Crystal & Space group & Functional & Result \\
\hline
monoclinic Yb$_{2}$SiS$_{4}$ & P2$_{1}$/m, no. 11 & r2SCAN shifted to the HSE06 gap & refractive index at 589 nm for light polarized along b 2.65; refractive index n for 589 nm light polarised nearly normal to the b–c plane 2.84; refractive index at 589 nm at 4° to the c axis 3.34 \\
Hg2SeO2F2 & P2/c & r2SCAN+rVV10 shifted to the HSE06 gap & refractive index at 589 nm for light polarized along b 1.91; refractive index at 589 nm at 17° to the c axis 2.00; index of refraction at 589 nm along a principal axis tilted 14° from a 2.35 \\
monoclinic BaFe$_{4}$InO$_{7}$ (barium iron indium oxide) & P2$_{1}$, no. 4 & r2SCAN+U shifted to the HSE06 gap & index of refraction at 589 nm along a principal axis tilted 40° from a 2.27; refractive index at 589 nm at 40° to the c axis 2.36; refractive index at 589 nm for light polarized along b 2.50 \\
tetragonal Ti$_{3}$Pt$_{4}$Bi$_{2}$Sb$_{2}$ (titanium platinum bismuth antimonide) & I-42m, no. 121 & r2SCAN shifted to the HSE06 gap & n$_{o}$(589 nm) 6.39; n (E ∥ c, λ = 589 nm) 5.74 \\